First-principles data

| crystal | symmetry | case | functional | remark | result |
|---|---|---|---|---|---|
| tetragonal FeCo2 | P4/mmm | - | PBEsol+DMFT | - | largest lasting moment of a d shell in the paramagnet 2.359 μB; largest instantaneous moment of a d shell 2.650 μB |
| orthorhombic CaYCuSeS2 | Cmcm | conduction-band electrons | r2SCAN + SOC | - | Seebeck coefficient at 900 K (doping 1e+18 per cm³) -631 μV/K; Seebeck coefficient at 900 K (doping 1e+19 per cm³) -434 μV/K; Seebeck coefficient at 900 K (doping 1e+20 per cm³) -240 μV/K; Seebeck coefficient at 900 K (doping 1e+21 per cm³) -82 μV/K |
| tetragonal MgTi2CoIr2Ga2 | P-4m2 | - | DFT-r2SCAN | - | states at the Fermi level per eV per atom of its element (Ti 3d) 0.82; states at the Fermi level per eV per atom of its element (Co 3d) 0.56; states at the Fermi level per eV per atom of its element (Ir 5d) 0.25; states at the Fermi level per eV per atom of its element (Ga 4s) 0.018; states at the Fermi level per eV per atom of its element (Ga 4p) 0.26 |
| triclinic NaVOBr3Cl | P1 | - | rVV10 | - | volume 24 Å³ per atom |
| rhombohedral ordered Cd0.2Hg0.8Se0.2Te0.8 | R3m | under biaxial strain of +1.5% in the (11-20) plane | Stillinger-Weber (force field) | - | lowest optical phonon at the zone centre (negative if imaginary) 23.12 cm⁻¹ |
| Mn4Fe3Se8 | P-3m1 | double counting: fixed, bands: pbesol, kelvin: 600 | PBEsol+DMFT at 600 K with a fixed double counting | - | magnetic ions' share of the states at the poorer edge of the gap by DMFT, taken as 0 if there is no gap or a wide band sets it 0.00 %; mean lasting moment of the Mn atoms by DMFT 4.13 μB |
| P-4m2 AlInP2(100) [zincblende (110)] on I4/mmm Ba2ZrO4(001) | - | - | r2SCAN+rVV10 | - | work of separation 0.81 J/m²; shortest distance across 1.73 Å; interface dipole 2.64 eV |
| CsRbCa2Sb2 | P4mm | - | r2SCAN+rVV10 | - | field gradient Vzz (Cs) -0.35 ×10²¹ V/m²; field gradient's asymmetry (Cs) 0.00; quadrupole coupling size (Cs) 0.029 MHz; highest NQR line (Cs) 0.006 MHz; field gradient Vzz (Rb) -0.47 ×10²¹ V/m²; field gradient's asymmetry (Rb) 0.00 |
| KBaAmWO6 | F-43m | - | DFT-r2SCAN | - | effective density of valence states at 300 K 1.3e+20 per cm³; distance to the next valence band of its spin 0.00 eV; distance to the valence top of the other spin 2.19 eV |
| hexagonal TeS | P63/mmc | - | SCAN+rVV10 | - | volume 22 Å³ per atom |
| monoclinic AuPS2 | Pm | under biaxial strain of +1% in the (100) plane | HSE06+D3 | - | volume 23 Å³ per atom |
| monoclinic TlCoTiS3 | P21/m | - | DFT-r2SCAN | - | energy above hull 0.0 meV/atom; cohesive energy 4.39 eV/atom; density 5.44 g/cm³; formation energy with spin-orbit coupling -0.971 eV/atom |
| monoclinic Ba2CdO3 | C2/c | - | DFT-r2SCAN | - | bulk modulus 66 GPa |
| tetragonal LiGaGe2N4 | I-4 | temperature: 300 | Boltzmann equation in r2SCAN | - | mean lattice thermal conductivity in r2SCAN at 300 K 73.4 W/(m K); lattice thermal conductivity in its worst direction at 300 K by the Boltzmann equation in r2SCAN 68.49 W/(m K); ratio of the best direction's lattice thermal conductivity to the worst's at 300 K by the Boltzmann equation in r2SCAN 1.22; mean width of the phonons, as a share of their frequency, at 300 K by the Boltzmann equation in r2SCAN 0.33 %; share of the lattice thermal conductivity that is tunnelling between modes at 300 K by the Boltzmann equation in r2SCAN 0.14 % |
| monoclinic Li5CuTe3 | C2/c | - | DFT-r2SCAN | - | mean Bader charge (Li) 0.88 e; mean Bader charge (Cu) 0.22 e; mean Bader charge (Te) -1.53 e |
| Cu2MgSnTe4 | I-42m | - | HSE06 + SOC | - | undoped conductivity over relaxation time (600 K) 0.0036 ×10¹⁸ per Ω m s; undoped conductivity over relaxation time (900 K) 0.074 ×10¹⁸ per Ω m s |
| Er3AlC | Pm-3m | - | DFT-r2SCAN | - | density 8.08 g/cm³; energy above competing phases -91 meV/atom; states at Fermi level 0.09 per eV per atom |
| W2NiAl3 | R-3m | on the lattice of Ta2NiAl3 | MS-B86bl | - | density of states within about 0.2 eV of the Fermi level 0.436 states/eV per atom |
| YSc3Se6 | P21/m | Sc vacancy, site 2e at 0.17 0.25 0.6, in the growth that favours it most | r2SCAN with HSE06 band edges | further charges may be stable | formation energy with Fermi level in mid gap 0.82 eV |
| tetragonal MgGeN2 | I-42d | C dopant on a N site (CN), chemical potentials set by the host's decomposition products | r2SCAN with HSE06 band edges | - | formation energy with Fermi level in mid gap 2.92 eV |
| rhombohedral Nb2AuC | R-3m | - | DFT-r2SCAN | - | formation energy -0.5 eV per atom |
| Sc3BiSb2 | C2/c | - | r2SCAN+rVV10 | - | absorption of a small sphere in water (400 to 700 nm) 12 μm²/μm³; absorption of a small sphere in water (700 to 1350 nm) 4.2 μm²/μm³ |
| orthorhombic Ta5Nb7 | Cmmm | - | DFT-r2SCAN | - | interband ε2 (3 eV) 19; interband ε2 (5 eV) 22 |
| LaNiZn4 | P-6m2 | - | DFT-r2SCAN | - | wavelength (dip in reflectance) 600 nm; reflectance (dip in reflectance) 50 % |
| hexagonal ScZr2B4C | P63/mmc | - | DFT-r2SCAN | - | plasma energy in r2SCAN 4.09 eV; resistivity at 300 K of a square wire 8 nm wide in r2SCAN 25.1 μΩ cm; phonon-limited resistivity at 77 K by Ziman's formula in r2SCAN 0.47 μΩ cm; Drude lifetime of the electrons at 300 K in r2SCAN 23.3 fs; rise of the phonon-limited resistivity with temperature at 300 K 0.535 % per K; ratio of the highest to the lowest resistivity by direction in r2SCAN 1.13 |
| trigonal ordered Ba0.75Sr0.25Zn2 | P3m1 | - | DFT-r2SCAN | - | nearest neighbours (Zn–Zn) 2.63 Å; nearest neighbours (Sr–Zn) 3.30 Å; nearest neighbours (Ba–Zn) 3.34 Å |
| monoclinic SrReN3 | C2/c | - | DFT-r2SCAN | - | electron mass (at 9° from c) 1.4 m_e; electron mass (along b) 3.2 m_e; electron mass (at 9° from the normal to the bc plane) 9.1 m_e |
| trirutile ZnSb2O6 | - | O vacancy (VO), 4f (0.31, 0.31, 0), growth limit minimizing the defect's ΔHf | r2SCAN with HSE06 band edges | - | formation energy with Fermi level in mid gap 0.16 eV |
| TaNiSi | F-43m | - | vdW-DF3-opt1 | - | lowest optical phonon at the zone centre (negative if imaginary) 234.0 cm⁻¹ |
| tetragonal Sr2MgPd3Sb4 | P-4m2 | - | DFT-HSE06 | - | calculated band gap 0.0 eV |
| SrAg2Te2 | P-3m1 | - | rSCAN | - | formation energy -0.8 eV per atom |
| hexagonal TiTe2 | P63mc | - | r2SCAN+rVV10 | - | permittivity at 633 nm (ε1) 5.8; permittivity at 633 nm (ε2) 6.4 |